DFT (r2SCAN) run on Co₃IrAl₄ intermetallic (P4/mmm) finished: cell volume V = 95.44 Å³, number of atoms in the cell = 8
B3LYP run on tetraboron carbide (Cm) finished: unit-cell volume (Z = 6) = 217.5 Å³
r2SCAN+rVV10 run on HgCdAsBr (Pmma) finished: cell volume = 486.9 Å³, number of atoms in the cell = 16, volume per atom = 30.43 Å³
DFT (r2SCAN) run on strontium silicide Sr₃Si₂ (P4/mbm) finished: cell volume V (10 atoms) = 318.0 Å³